Computed values

## α-lithium iodate, (0001) in-plane biaxial strain of +1.6%
HSE06+BSE results
binding energy E_b of the lowest-energy direct exciton: 1.260 eV
spectral position of the lowest-energy bright exciton: 4.144 eV
RI at 589 nm (incl. excitons): 2.049
expt.: unstrained LiIO3 (hexagonal, P63): refractive index 1.883 (at 633 nm)

## SrThBr6 (space group R-3)
HSE06+BSE results
remark: doubtful
binding energy E_b of the lowest-energy direct exciton: 1.614 eV
spectral position of the lowest-energy bright exciton: 4.006 eV
RI at 589 nm (incl. excitons): 1.972

## diarsenic trioxide (space group C2)
HSE06+BSE results
binding energy E_b of the lowest-energy direct exciton: 0.943 eV
spectral position of the lowest-energy bright exciton: 4.056 eV
RI at 589 nm (incl. excitons): 2.141
expt.: As2O3 (phase not stated): refractive index 1.755 (at 589 nm, 3-coordinate polymorph)

## Sr2BN2H (space group R-3m)
HSE06+BSE results
binding energy E_b of the lowest-energy direct exciton: 0.809 eV
RI at 589 nm (incl. excitons): 2.066

## ScInSi2O7 (space group Imma), (001) in-plane biaxial strain of -3%
HSE06+BSE results
binding energy E_b of the lowest-energy direct exciton: 0.579 eV
RI at 589 nm (incl. excitons): 2.029

## CsLaS2 (space group R3m)
HSE06+BSE results
remark: doubtful
binding energy E_b of the lowest-energy direct exciton: 0.498 eV
spectral position of the lowest-energy bright exciton: 3.123 eV
RI at 589 nm (incl. excitons): 2.399

## BaBe2MgB2O6F2 (space group P-3)
HSE06+BSE results
binding energy E_b of the lowest-energy direct exciton: 1.812 eV
spectral position of the lowest-energy bright exciton: 6.889 eV
RI at 589 nm (incl. excitons): 1.692

## beryllia (space group P4_2/mnm)
HSE06+BSE results
binding energy E_b of the lowest-energy direct exciton: 0.933 eV
spectral position of the lowest-energy bright exciton: 8.430 eV
RI at 589 nm (incl. excitons): 1.728
expt.: BeO (bromellite (wurtzite type), P63mc): refractive index 1.719 (at 589 nm); BeO (wurtzite, P63mc): exciton binding energy 175 meV

## InNbO4 (space group Cmcm)
HSE06+BSE results
binding energy E_b of the lowest-energy direct exciton: 0.666 eV
RI at 589 nm (incl. excitons): 2.026

## InMoO4F (space group C2/m)
HSE06+BSE results
binding energy E_b of the lowest-energy direct exciton: 2.220 eV
spectral position of the lowest-energy bright exciton: 3.835 eV
RI at 589 nm (incl. excitons): 1.823

## LuCuO2 (space group P63/mmc), -0.5% biaxial strain in the (10-10) plane
HSE06+BSE results
remark: doubtful
binding energy E_b of the lowest-energy direct exciton: 0.836 eV
RI at 589 nm (incl. excitons): 2.358

## Ca2LaTaO6 (space group R-3)
HSE06+BSE results
remark: doubtful
binding energy E_b of the lowest-energy direct exciton: 1.082 eV
spectral position of the lowest-energy bright exciton: 4.775 eV
RI at 589 nm (incl. excitons): 2.064

## potassium aurate (space group C2/m)
HSE06+BSE results
binding energy E_b of the lowest-energy direct exciton: 2.039 eV

## MgHfF6 (space group C2/m)
HSE06+BSE results
binding energy E_b of the lowest-energy direct exciton: 3.625 eV
spectral position of the lowest-energy bright exciton: 7.069 eV
RI at 589 nm (incl. excitons): 1.475

## KSc2NbO6 (space group R3)
HSE06+BSE results
binding energy E_b of the lowest-energy direct exciton: 0.896 eV
spectral position of the lowest-energy bright exciton: 4.389 eV
strong-absorption onset (α = 10 μm⁻¹): 4.391 eV
optical reflectivity at a wavelength of 589 nm: 13.96 %
index of refraction n for 589 nm light: 2.193

## SnPtS2Se2 (space group Cm), two-dimensional structure, 2 monolayers
HSE06+BSE results
binding energy E_b of the lowest-energy direct exciton: 0.405 eV
spectral position of the lowest-energy bright exciton: 1.672 eV